Computed values

[r2SCAN with HSE06 band edges] Li8Nb2O9 [P-1], Li vacancy, site 2i at 0.45 0.12 0.26, in the growth that favours it most: formation energy with Fermi level at valence band top (charge +2) = 0.44 eV, formation energy with Fermi level at valence band top (charge 0) = 1.87 eV, formation energy with Fermi level at valence band top (charge -1) = 3.33 eV
[DFT (PBEsol)] Ba2Sc2O5 [P4/mmm]: shear modulus (Hill average) = 47.33 GPa, Young's modulus (Hill average) = 125.1 GPa, elastic constant C11 = 175.8 GPa, elastic constant C12 = 142.9 GPa, elastic constant C13 = 68.17 GPa
[r2SCAN+rVV10] cation-ordered rock-salt Li3NbO4(100) covered by cubic Si(100): work of separation = 0.83 J/m², shortest distance across = 1.73 Å, interface dipole = 2.03 eV
[r2SCAN+rVV10] C16H18O3 [P21]: shear modulus = 8.0 GPa, Young's modulus = 20.4 GPa, Poisson ratio = 0.27, density = 1.44 g/cm³, hydrostatic bulk modulus = 14.4 GPa, universal anisotropy index = 1.6
[r2SCAN with spin–orbit coupling] SrCaZnSbP [Cmc21] (remark: The undoped crystal's own electrons and holes change the coefficient by 10 μV/K or more up to 10¹⁸ per cm³ at 600 K and up to 10¹⁹ at 900 K, and the second set's often at heavier doping and lower temperature too. Those values hang on the gap, and on giving electrons and holes the same relaxation time. r2SCAN usually makes a gap too narrow. HSE06 gives these bands a gap of 0.61 eV): undoped Seebeck coefficient (a, 300 K) = 400 μV/K, undoped Seebeck coefficient (a, 600 K) = 228 μV/K, undoped Seebeck coefficient (a, 900 K) = 174 μV/K, undoped Seebeck coefficient (b, 300 K) = 309 μV/K, undoped Seebeck coefficient (b, 600 K) = 230 μV/K, undoped Seebeck coefficient (b, 900 K) = 194 μV/K
[r2SCAN+D3, with HSE06's ε∞] Ni3(BO3)2 [Pnnm] (remark: D3 may have made this false): static permittivity = 7
[r2SCAN+U] Sr2Pb2CuFeO6 [Pnc2]: sizes of spin moments (with spin-orbit coupling, Fe) = 3.86 μB
[DFT (PBEsol)] GaAl2As3 [Imm2]: lowest optical phonon at the zone centre (negative if imaginary) = 80.18 cm⁻¹, mean lattice thermal conductivity at 300 K = 39.61 W/(m K), mean lattice thermal conductivity at 300 K with a single isotope of each element = 39.97 W/(m K)